scandium carbide (Sc₄C₃) (I-43d, #220)
functional: AMSET without the carriers' screening of phonons (r2SCAN's bands fitted to HSE06's, with spin-orbit coupling)
AMSET electron drift mobility at T = 600 K: 34 cm²/(V s)
maximum n-type power factor at 600 K (AMSET): 17.4 μW/(cm K²)
S (AMSET, ne = 10¹⁹ cm⁻³, T = 600 K): -381 uV/K
peak n-type ZT at 600 K with an assumed lattice thermal conductivity: 0.70
electron drift mobility along the second-best axis at T = 600 K from AMSET: 34 cm²/(V s)
polar optical phonon scattering rate of electrons in the pure crystal at 600 K: 74.8 per ps

Ba₂GeP₄ (I-42d, #122), temperature: 600, bands: hse06, carriers: electrons, doping: 19
functional: AMSET without the carriers' screening of phonons (r2SCAN's bands fitted to HSE06's, with spin-orbit coupling)
AMSET electron drift mobility at T = 600 K: 8 cm²/(V s)
electron drift mobility along the second-best axis at T = 600 K from AMSET: 5 cm²/(V s)
POP share of the total electron scattering rate at 600 K (pure crystal): 96 %
polar optical phonon scattering rate of electrons in the pure crystal at 600 K: 241.7 per ps
AMSET carrier mobility at an n-type doping level of 10¹⁹ cm⁻³ and T = 600 K: 7 cm²/(V s)
AMSET n-type conductivity at 600 K for n = 10¹⁹ cm⁻³: 12 S/cm